BiSbIn2O6 in Pmn2_1 was studied in LDA, where its unit cell volume (Z = 2) equals 266.1 Å³.
Within r2SCAN+rVV10, Na4TiFe2As4 in I-42m is found to have a unit cell volume (Z = 2) of 460.2 Å³.
Within PET-OMat-S (machine-learned potential), NiIr5 in P-6m2 is found to have a unit cell volume (Z = 1) of 84.29 Å³.
Within LAK, diamond-cubic Ge in Fd-3m is found to have a unit cell volume (8 atoms) of 194.3 Å³.
Within GFN1-xTB (tight binding), WS3 in P6/mmm is found to have a unit cell volume (12 atoms) of 331.6 Å³.
InGe in I-4m2 was studied in r²SCAN, where its unit cell volume (Z = 2) equals 90.53 Å³.
CaMn2P2 in P2_1/m was studied in PBEsol (remark: doubtful), where its unit cell volume (10 atoms) equals 152.0 Å³ and its volume per atom equals 15.20 Å³.
LiFeP in P4/nmm was studied in r²SCAN, where its unit cell volume equals 78.72 Å³ and its number of atoms in the cell equals 6.
Within revTPSS, MnPd in Pm-3m (remark: not the ground state) is found to have a unit cell volume of 29.23 Å³ and a number of atoms in the cell of 2.
CrCoIrPdPtZn3 in P4mm was studied in r²SCAN, where its unit cell volume (Z = 1) equals 106.4 Å³ and its volume per atom equals 13.30 Å³.
Within PBE, Y2Sc2InN5 in I4/mmm is found to have a unit cell volume (20 atoms) of 264.5 Å³ and a volume per atom of 13.22 Å³.
Zn5In2S8 in I-4m2 was studied in SevenNet-0 (machine-learned potential), where its unit cell volume equals 672.6 Å³ and its number of formula units Z equals 2.